Within r2SCAN, La₅NiTe₂ [Pbam] is found to have a unit-cell volume (16 atoms) of 494.7 Å³ and a volume per atom of 30.92 Å³.
InGe3N5 [Cc] was studied in r2SCAN, where its unit cell volume (Z = 4) equals 468.7 Å³.
ZrAuHg₄ [P6/mmm] was studied in r²SCAN+SOC, where its volume of the unit cell (6 atoms) equals 124.4 Å³.
Within HSEsol, VMn₃ [Pm-3m] is found to have a cell volume V of 42.94 Å³ and a number of formula units Z of 1.